{"compound": "Ga1 Ru1 Sr2", "space_group": "R3m", "method": "HSE", "unit cell volume (hexagonal axes, Z = 3) [Å³]": 396.2}
{"compound": "Ba2 Ir2 Zn1", "space_group": "R-3m", "method": "HSEsol", "cell volume V (hexagonal axes) [Å³]": 492.9, "number of atoms in the cell": 15}
{"compound": "Mg2 O6 P1 Y1", "space_group": "P2₁2₁2₁", "method": "r²SCAN+rVV10", "unit cell volume (40 atoms) [Å³]": 459.2}
{"compound": "BaSi2O5", "space_group": "Pnma", "method": "r²SCAN+rVV10", "unit cell volume (Z = 4) [Å³]": 474.6}
{"compound": "marcasite-type iron diselenide", "space_group": "Pnnm", "method": "GGA-PBEsol", "unit cell volume (Z = 2) [Å³]": 95.26}
{"compound": "Ca1 O8 Sn2 Sr3", "space_group": "Amm2", "method": "r²SCAN", "unit cell volume [Å³]": 409.9, "number of formula units Z": 2}
{"compound": "In2 N5 Sc2 Y1", "space_group": "R-3m", "method": "r²SCAN", "unit-cell volume (hexagonal axes) [Å³]": 377.1, "number of formula units Z": 3, "volume per atom [Å³]": 12.57}
{"compound": "perovskite RbMnF3", "space_group": "Pm-3m", "method": "HSE", "unit-cell volume (Z = 1) [Å³]": 77.20}